First-principles data

We ran r2SCAN on monoclinic Ga₂Ba₃N₄ (No. 15) and found that its E_hull is 65 meV per atom, its cohesive energy is 4.09 eV/atom and its crystal density is 6.24 g/cm3. In experiments on Ga2Ba3N4 (orthorhombic, Pnna), the density is 6.148 g/cm³ (calculated from X-ray cell).

When trigonal Be₂YLiH₈ (No. 164) is calculated with r2SCAN, the E_hull is 28 meV per atom, the cohesive energy is 3.01 eV/atom and the crystal density is 1.79 g/cm3.